Computed values

With DFT (r2SCAN), we obtain for BaZn3ScGaO7 in P63mc an electron effective mass m* of 0.36 m0. Calculations on RbH2PO2 in Pnma with DFT (r2SCAN) yield an electron effective mass m* of 1.20 m0. With DFT (r2SCAN), we obtain for AuRhF6 in R-3 an electron effective mass m* of 2.30 m0. Calculations on C12H23NO4 in Cc with r2SCAN+rVV10 yield an electron effective mass m* of 7.60 m0.